DFT results

## Cu2NpCl6 in P21/c
r2SCAN+U+rVV10 results
mean net atomic charge of Cu from Bader analysis: 0.66 e
mean net atomic charge of Np from Bader analysis: 2.27 e
mean net atomic charge of Cl from Bader analysis: -0.60 e

## Tl2PdBr2Cl2 in Cmmm
r2SCAN+rVV10 results
energy above the convex hull: 10 meV/atom
cohesive energy (E_coh): 2.97 eV per atom
density: 5.68 g/cm^3
E_form (SOC): -0.815 eV per atom

## SnBi2Se4 in R-3m, hole-type charge carriers
HSE06 + spin-orbit coupling results
Seebeck coefficient (1e+18 cm⁻³ doping, 900 K): 36 μV/K
Seebeck coefficient (1e+19 cm⁻³ doping, 900 K): 105 μV/K
Seebeck coefficient (1e+20 cm⁻³ doping, 900 K): 300 μV/K
Seebeck coefficient (1e+21 cm⁻³ doping, 900 K): 152 μV/K

## Al4NiNd2Ge2 in I4/mmm
r²SCAN results
density: 5.74 g/cm^3
decomposition energy (negative if stable): 18 meV/atom
D(EF): 0.32 per eV per atom

## InMnLa2Se5 in Cmc21
HSE results
calculated smallest direct gap: 0.23 eV

## ThLiNSe in R-3m
r²SCAN results
me*: 0.64 m₀

## Al3Fe2 in I4/mmm
r²SCAN results
unscreened plasma frequency: 2.97 eV
root-mean-square Fermi velocity: 2.80 ×10⁵ m/s
electrical resistivity times electron MFP: 16.7 ×10⁻¹⁶ Ω m²
smallest intraband plasma frequency: 1.66 eV
maximum plasma energy ħω_p: 3.44 eV
resistivity–mean free path product along the best axis: 12.7 ×10⁻¹⁶ Ω m²

## CdRbCl2Br in P4/mmm, +2% uniaxial strain along [001]
HSE results
mean transverse strain ε_trans: -0.436 %

## In4MgGeSe8 in R3m
r2SCAN+rVV10 results
unscreened plasma frequency: 0.86 eV
root-mean-square Fermi velocity: 2.86 ×10⁵ m/s
electrical resistivity times electron MFP: 284 ×10⁻¹⁶ Ω m²
smallest intraband plasma frequency: 0.84 eV
maximum plasma energy ħω_p: 0.90 eV
resistivity–mean free path product along the best axis: 282 ×10⁻¹⁶ Ω m²

## PdHgP2O7 in C2/c, free carriers (electrons)
r2SCAN + spin-orbit coupling results
maximum S²σ/τ at 300 K: 10 ×10¹⁰ W/(m K² s)
maximum S²σ/τ at 600 K: 17 ×10¹⁰ W/(m K² s)
maximum S²σ/τ at 900 K: 18 ×10¹⁰ W/(m K² s)

## zinc metavanadate in Pbcn, (010)-oriented surface, terminated by 2 O over 4 O
r²SCAN results
calculated surface bandgap Eg: 2.22 eV

## half-Heusler ThNiSn(100)/hexagonal CdS(10-10) interface, fit 2
r2SCAN+rVV10 results
ideal work of separation: 1.22 J/m2
minimum distance across the interface d_min: 2.19 Å
interfacial dipole energy: -1.06 eV

## Ia-3 Sc2O3(100) on R-3c Al2O3(01-12)
r2SCAN+rVV10 results
ideal work of separation: 1.64 J/m2
minimum distance across the interface d_min: 1.72 Å
interfacial dipole energy: -1.18 eV

## Al2SbAs in I-42d, O_Sb, in the growth that favours it most
r2SCAN+rVV10 with HSE06 band edges results
remark: further charges may be stable
E_f(q = +1, EF = E_VBM): 2.52 eV
E_f(q = 0, EF = E_VBM): 3.46 eV
E_f(q = -1, EF = E_VBM): 4.36 eV
E_f(q = -2, EF = E_VBM): 6.39 eV
E_f(q = -3, EF = E_VBM): 8.41 eV

## Ta3LaO9 in Pnma, V_Ta, site 4a at 0 0 0
r2SCAN with HSE06 band edges results
ZPL energy for hole capture by the -2 charge state: 2.20 eV

## K3As in P63/mmc, holes
r2SCAN + spin-orbit coupling results
remark: The undoped crystal's own electrons and holes change the coefficient by 10 μV/K or more up to 10¹⁹ per cm³ at 600 K and up to 10²⁰ at 900 K, and the second set's often at heavier doping and lower temperature too. Those values, of which some even have their sign reversed, hang on the gap, and on giving electrons and holes the same relaxation time. r2SCAN usually makes a gap too narrow. HSE06 gives these bands a gap of 0.71 eV; The holes are so heavy that they may hop rather than move in bands, which the calculation assumes
Seebeck coefficient (1e+18 cm⁻³ doping, 900 K): -236 μV/K
Seebeck coefficient (1e+19 cm⁻³ doping, 900 K): -228 μV/K
Seebeck coefficient (1e+20 cm⁻³ doping, 900 K): 296 μV/K
Seebeck coefficient (1e+21 cm⁻³ doping, 900 K): 276 μV/K